Crystal, Space group, Functional, Result
Ce3LaN4, "Cmmm, orthorhombic", HSE, sizes of the largest moments within atomic spheres (Ce) 0.87 μB
Fe(NO3)3·5H2O, "P-1, triclinic", HSE, sizes of the largest moments within atomic spheres (Fe) 4.12 μB
V6O7F5, P1, HSE, sizes of the largest moments within atomic spheres (V) 1.55 μB
NbCoAcO6, "C2, monoclinic", HSE, sizes of the largest moments within atomic spheres (Co) 1.00 μB